Crystal & Space group & Method & Unit-cell volume [Å³] & Number of formula units Z & Volume per atom [Å³] \\
\hline
monoclinic PdPt$_{3}$SiGe$_{3}$ & Pm & GGA-PBEsol & 126.3 & 1 & 15.78 \\